r²SCAN+U run on monoclinic ZrNiPr2O6 (space group #14) finished: T_N (without 4f moments) = 9.2 K, mean-field ordering temperature excluding 4f moments = 14 K, θ_CW without 4f moments = -14 K, magnon bandwidth W = 3.7 meV, maximum magnon velocity = 2.6 km s⁻¹